Compound  Space group  Theory  C_p(300 K) from r2SCAN+U [J/(mol K)]
triclinic copper magnesium vanadium oxide (Cu3MgV4O14)  P1, No. 1  r2SCAN+U, quasi-harmonic to first order, at constant pressure, with the electrons' part, if any  403
HfVO4  P2/c  r2SCAN+U, quasi-harmonic to first order, at constant pressure, with the electrons' part, if any  111.0